First-principles data

DD-RSH-CAM predicts that antisite Ti on the Sr sublattice (Ti_Sr) in Ruddlesden–Popper Sr3Ti2O7 (No. 139) (4e site (0, 0, 0.18)) (remark: further charges may be stable) has a (+/2+) defect level above the top of the valence band of 3.66 eV.